DFT results

[r²SCAN] Y₄Al₆O₁₅ (No. 15): formation energy per atom = -3.42 eV/atom
[r²SCAN+U] RbMgTiF₆ (No. 74): b-axis hole mass mh,b = 14 m_e
[r²SCAN+rVV10 with HSE06 band edges] rutile-type IrO₂ (100)/tetragonal BaSrTi₂O₆ (100) [perovskite (110)] interface (remark: this method failed a lab check: a barrier's change between two metals on one substrate): n-type Schottky barrier height = 0.866 eV, p-type Schottky barrier height = 2.44 eV
[r²SCAN] Ga3Al13 (Amm2): cell volume per atom = 16.1 Å³/atom
[r²SCAN] TiCu2Au (F-43m): Ti 3d PDOS at EF (states/eV/Ti atom) = 2.12, Cu 3d PDOS at EF (states/eV/Cu atom) = 0.17, Au 5d PDOS at EF (states/eV/Au atom) = 0.14
[r²SCAN] Au₆ZnAl (No. 139): formation energy per atom = -0.17 eV/atom
[GGA-PBEsol] Ni₃Pd (No. 221), on the lattice of Ni3Fe: lowest zone-center optical phonon frequency (negative if imaginary) = 202.5 cm^-1
[GGA-PBEsol] CdZn₃S₃Se (No. 25), substitutional arsenic impurity at the selenium site, 1 in 4 (remark: doubtful): total spin magnetic moment of the cell = 0.255 Bohr magnetons, maximum spin magnetic moment on a single atom = 0.054 Bohr magnetons
[r²SCAN] RhBe₂B (No. 62): modulus of rigidity (G) = 107 GPa, elastic modulus (E) = 275 GPa
[r²SCAN] Ba(NO₃)Cl (No. 62), (101) surface, 3 O termination above Ba: height of occupied surface states above the valence-band maximum (VBM) = 0.45 eV, mean in-plane tensile surface stress = 0.0 N/m
[phonons alone in r²SCAN, at 300 K] Ti3Al7C2 (P-3m1): mean free path of conduction electrons at 300 K with the r2SCAN meta-GGA = 9.5 nm
[HSE] Na₃Bi₂ScSe₆ (No. 12): calculated direct band gap = 2.49 eV, calculated Eg^SOC = 1.61 eV, calculated minimum vertical band gap in the presence of SOC = 1.91 eV